Calculated properties

When SrPdTe (Fdd2) is calculated with DFT-PBEsol, the volume of the unit cell (Z = 8) is 631.4 Å³.
When LiInIr4O8 (F-43m) is calculated with MACE-MPA-0 (machine-learned potential), the unit cell volume (Z = 4) is 688.9 Å³.
When Pb₃WS₆ (Fm3̄m, cubic) is calculated with DFT-PBE, the unit cell volume (Z = 4) is 1054 Å³.
We ran PET-OMat-S (machine-learned potential) on Ti₂CoIn (C2/m, monoclinic) and found that its cell volume V is 270.9 Å³, its number of formula units Z is 4 and its volume per atom is 16.93 Å³.
We ran DFT-r2SCAN on SrPdCuGe₂ (I4̄m2, tetragonal) and found that its unit cell volume is 192.2 Å³ and its number of formula units Z is 2.
We ran r²SCAN+U on Mg₁₄Cd₄Ni₃O₂₁ (C2/m, monoclinic) and found that its unit cell volume is 842.5 Å³, its number of atoms in the cell is 84 and its volume per atom is 10.03 Å³.
We ran rigid-ion Morse (force field) on LiFeSn₂O₆ (R3, rhombohedral) (remark: not the ground state) and found that its volume of the conventional unit cell (hexagonal axes) is 329.8 Å³ and its number of formula units Z is 3.
When Mg₃HgF₈ (C2/m, monoclinic) is calculated with WC, the unit cell volume is 298.5 Å³ and the number of formula units Z is 2.
When YSc₃AlN₅ (R3m, rhombohedral) is calculated with PET-MAD-S 1.6 (machine-learned potential), the conventional cell volume (hexagonal axes) is 339.1 Å³ and the number of formula units Z is 3.
When Ba₂Mn₂O₅ (C2, monoclinic) is calculated with DFT-r2SCAN, the cell volume V (54 atoms) is 774.9 Å³.
When TlGa₃Al₄ (R3̄m, rhombohedral) is calculated with MACE-MPA-0 (machine-learned potential), the conventional cell volume (hexagonal axes) is 458.8 Å³ and the number of atoms in the cell is 24.
We ran DFT-r2SCAN on Sr3Ni4Ir2As6 (Immm) and found that its unit cell volume is 573.3 Å³, its number of atoms in the cell is 30 and its volume per atom is 19.11 Å³.